Calculated properties

crystal, symmetry, theory, direction-averaged CLTE at 300 K [ppm/K], Grüneisen parameter at 300 K, heat capacity Cp at 300 K [J/(mol K)], 298.15 K entropy [J/(mol K)], experiment
cubic Al3ScN4, Pm-3m, DFT (LDA), 8.281, 1.966, 141.76, 103.12, -
cubic NaI, Fm-3m, PET-OMAD-S (machine-learned potential), 44.43, 1.692, 52.32, 99.28, "linear thermal expansion coefficient = 48 10⁻⁶/K (NaCl type), Grüneisen parameter = 1.74, heat capacity = 52.5 J/(mol K) (cubic, single crystal), standard entropy = 98.53 J/(mol K) (298 K)"